Simulation summary

Formula & Space group & Case & experiment & Method & Remark & Result \\
\hline
GdCCl & C2/m & - & - & r2SCAN+rVV10 & - & 5d-projected electron count per Gd site in the occupied bands 1.7; DOS-weighted average of E − E$_{F}$ over occupied Gd 5d states -4.16 eV; 4f-projected electron count per Gd site in the occupied bands 7.1; DOS-weighted average of E − E$_{F}$ over occupied Gd 4f states -5.44 eV; 2p-projected electron count per C site in the occupied bands 3.1; 3p-projected electron count per Cl site in the occupied bands 5.4 \\
Li6CuCl8 & I4/mmm & - & - & r2SCAN shifted to the HSE06 gap & - & long-wavelength index of refraction 1.74; electronic contribution to the dielectric constant 3.01; n at 589 nm 1.78; zero-frequency electronic birefringence Δn(0) 0.045; 589 nm birefringence 0.057; direct absorption onset at α = 1 μm⁻¹ 2.90 eV \\
Ru & - & (0001) face & - & DFT (r2SCAN) & - & surface energy σ 2.84 J/m² \\
Nb2Ni3Co & R-3m & - & - & DFT-PBEsol & - & softest optical mode frequency at q = 0 (negative if unstable) -38.76 cm⁻¹ \\
LaRh$_{2}$SiAs & I4mm & - & - & DFT-PBEsol & - & elastic constant C$_{33}$ 208.3 GPa; elastic constant C$_{44}$ 88.28 GPa; Drude plasma energy ħω_p averaged over directions 3.587 eV; intraband plasma frequency ω$_{p}$ (E ∥ ab) 3.127 eV; c-axis Drude plasma frequency 4.365 eV; directionally averaged resistivity–mean free path product 15.27 10⁻¹⁶ Ω m² \\
Hg$_{2}$O(NO$_{3}$) & P2$_{1}$/c & - & - & r2SCAN+rVV10 & - & mean atomic volume 14.7 Å³/atom \\
Zr$_{3}$Zn$_{5}$ & Cmmm & - & - & DFT (r2SCAN) & - & mean atomic volume 17.4 Å³/atom \\
Pd$_{3}$PtSe$_{4}$ & P4$_{2}$/m & - & - & DFT (r2SCAN) & - & Fermi-level DOS projected onto Pd 4d orbitals (per eV per Pd atom) 0.028; Fermi-level DOS projected onto Pt 5d orbitals (per eV per Pt atom) 0.051; Fermi-level DOS projected onto Se 4p orbitals (per eV per Se atom) 0.045 \\
Eu$_{2}$PI & R$\bar{3}$m & - & - & r2SCAN+rVV10 & - & V$_{zz}$ at the Eu nucleus 5.25 ×10²¹ V/m²; asymmetry parameter of the electric field gradient at Eu 0.00; magnitude of the Eu quadrupole coupling constant 115 MHz; highest ν$_{NQR}$(Eu) 34.4 MHz; V$_{zz}$ at the P nucleus 1.14 ×10²¹ V/m²; asymmetry parameter of the electric field gradient at P 0.00 \\
Ti$_{3}$Ni$_{5}$Al$_{4}$ & Pmm2 & - & - & BEEF-vdW & - & density of states N(E) averaged over approximately E$_{F}$ ± 0.4 eV 0.793 states/eV per atom \\
NbGe$_{2}$ (10$\bar{1}$0) [P6$_{2}$22] on top of AlGaAs$_{2}$ (100) [P$\bar{4}$m2] [zincblende (110)] & - & - & - & r2SCAN+rVV10 & this method failed a lab check: work of separation & work of separation per unit area 1.38 J/m² \\
zinc-blende GaAs & F-43m & V on Ga's site & - & r2SCAN, against HSE06's band edges & - & energy of the defect's acceptor level (E$_{VBM}$ = 0) 1.27 eV; distance of the deepest charge transition level from the closer band edge 0.08 eV \\
Pd$_{3}$In & Pm$\bar{3}$m & - & - & hybrid DFT (HSE06) & - & density of states N(E) averaged over approximately E$_{F}$ ± 0.4 eV 0.532 states/eV per atom \\
LiCaAs & Pnma & - & - & DFT (r2SCAN) & - & Li RMS displacement per axis at 0 K 0.088 angstrom; Ca RMS displacement per axis at 0 K 0.053 angstrom; As RMS displacement per axis at 0 K 0.043 angstrom \\
Pb7Bi2 & P-31m & -1.6% biaxial strain in the (0001) plane & - & DFT (r2SCAN) & doubtful: the k-mesh, or the interpolation on it, may be too coarse & density of states N(E) averaged over approximately E$_{F}$ ± 0.2 eV 0.616 states/eV per atom; E$_{strain}$ 4.290 meV per atom; average in-plane stress (tensile positive) -1.180 GPa \\
FeGa2GeO6 & C2/c & - & - & r2SCAN+U & - & average electron effective mass 0.30 mₑ \\
rock-salt CdS & Fm$\bar{3}$m & +1% (110) biaxial strain, out-of-plane dimension fixed & unstrained CdS (greenockite, P63mc): band gap = 2.4 eV & v2-sregTM & - & theoretical smallest direct gap 1.929 eV \\
Al$_{0.1875}$Ga$_{0.8125}$N/Al$_{0.75}$Ga$_{0.25}$N heterojunction on a (0001) GaN substrate & - & - & - & HSE06 with spin–orbit coupling & this method failed a lab check: barrier for holes & valence band offset ΔE$_{v}$ (positive if lower in Al$_{0.75}$Ga$_{0.25}$N) 0.278 eV \\
HgIn (01$\bar{1}$2) [R$\bar{3}$m] on top of Ba$_{3}$W$_{2}$O$_{9}$ (01$\bar{1}$2) [R$\bar{3}$c] & - & - & - & r2SCAN+rVV10 & this method failed a lab check: work of separation & work of separation per unit area 0.44 J/m² \\
thiogallate-type CdAl$_{2}$S$_{4}$ & - & n-type conduction & - & HSE06 with spin–orbit coupling & - & (S²σ/τ)_max at T = 300 K 2.2 ×10¹⁰ W/(m K² s); (S²σ/τ)_max at T = 600 K 5.9 ×10¹⁰ W/(m K² s); (S²σ/τ)_max at T = 900 K 12 ×10¹⁰ W/(m K² s) \\
W$_{6}$MoCr & Cmmm & - & - & DFT (r2SCAN) & - & 5d-projected electron count per W site in the occupied bands 4.9; DOS-weighted average of E − E$_{F}$ over occupied W 5d states -3.16 eV; 4d-projected electron count per Mo site in the occupied bands 5.3; DOS-weighted average of E − E$_{F}$ over occupied Mo 4d states -3.11 eV; 3d-projected electron count per Cr site in the occupied bands 5.1; DOS-weighted average of E − E$_{F}$ over occupied Cr 3d states -2.18 eV \\
Zn$_{4}$InP$_{5}$ & Cmc2$_{1}$ & - & - & r2SCAN+rVV10 & - & mean atomic volume 18.3 Å³/atom \\
Sr2AgGa3Al4 & P-4m2 & - & - & DFT (r2SCAN) & - & density of states at the Fermi energy 0.24 per eV per atom \\
4H-SiC & P63mc & Ge on Si's site next to O on C's site & - & hybrid DFT (HSE06) & - & M$_{tot}$ (q = +2) 0 Bohr magnetons; M$_{tot}$ (q = +1) 1 Bohr magnetons; M$_{tot}$ (q = 0) 0 Bohr magnetons \\
Ba$_{2}$Sn$_{3}$O$_{8}$ & C2/m & Nd at the Ba position & - & hybrid DFT (HSE06) & further charges may be stable; 4f levels left out & (+/0) level relative to the valence band maximum 3.81 eV; donor ionization energy (+/0) 0.05 eV \\
C10H8CdCl2I2N2 & P21/c & - & - & r2SCAN+rVV10 & - & energy above the ground-state hull 305 meV per atom; cohesion energy 4.61 eV per atom; mass per unit volume 2.66 g/cc; formation energy per atom including spin-orbit coupling -0.117 eV per atom \\
NiBi$_{2}$ & C2/m & - & - & DFT (r2SCAN) & - & cell length a 13.02 angstrom; lattice constant b 4.060 angstrom; cell length c 5.559 angstrom; mass per unit volume 10.95 g/cc; mean nearest-neighbour distance 2.683 angstrom; lattice angle β of the conventional cell 100.2 degrees \\
Rb3Na2IrO6 & C2/m & - & - & hybrid DFT (HSE06) & - & theoretical band gap 0.90 eV \\
Nb$_{2}$RuIrO$_{8}$ & Imm2 & +0.5% (001) biaxial strain & - & DFT (r2SCAN) & - & mean atomic volume 11.4 Å³/atom \\
C$_{8}$H$_{18}$O$_{4}$S$_{4}$ & C2/c & - & - & r2SCAN+rVV10 & - & 3p-projected electron count per S site in the occupied bands 2.9; band center ε_3p − E$_{VBM}$ of occupied S states -3.55 eV \\
Pm-3m LaCd(111) on P63/mmc Mg(0001) & - & - & - & r2SCAN+rVV10 & - & work of separation per unit area 1.46 J/m²; closest atomic contact across the interface 2.92 angstrom; work function of LaCd minus that of Mg -0.221 eV \\
Sr4Bi2O & I4/mmm & Bi vacancy & - & r2SCAN+rVV10 with HSE06 band edges & By its imaginary polar vibration the perfect crystal would distort at 0 K, and these numbers are for the undistorted form & (2+/+) level relative to the valence band maximum 0.48 eV; (2+/+) level's depth below the conduction band minimum 0.94 eV; (+/0) level relative to the valence band maximum 1.42 eV; donor ionization energy (+/0) 0.00 eV \\